Calculated properties

barium titanium oxide (BaTi$_6$O$_{13}$) (P$\bar{1}$, no. 2) was studied in r2SCAN meta-GGA, where its shear modulus G equals 70.0 GPa, its tensile modulus equals 180 GPa, its Poisson ratio (ν) equals 0.28, its mass per unit volume equals 4.56 g/cm3, its modulus of hydrostatic compression equals 136 GPa and its universal anisotropy index A^U equals 0.18. Within r2SCAN meta-GGA, zinc-blende BeSe (F-43m) is found to have a shear modulus G of 56.9 GPa, a tensile modulus of 138 GPa, a Poisson ratio (ν) of 0.21, a mass per unit volume of 4.25 g/cm3, a modulus of hydrostatic compression of 79.6 GPa and a universal anisotropy index A^U of 0.36. Experimentally, BeSe (F-43m) has a density of 4.315 g/cm³ (sphalerite) and a bulk modulus of 92.2 GPa. Within r2SCAN meta-GGA, palladium chromium tin oxide (PdCrSnO$_6$) (P4$_2$nm, no. 102) is found to have a shear modulus G of 91.5 GPa, a tensile modulus of 242 GPa, a Poisson ratio (ν) of 0.32, a mass per unit volume of 6.43 g/cm3, a modulus of hydrostatic compression of 226 GPa and a universal anisotropy index A^U of 2.4. Within r2SCAN+rVV10, indium selenide (In$_6$Se$_7$) (P2$_1$/m, no. 11) is found to have a shear modulus G of 21 GPa and a tensile modulus of 55 GPa.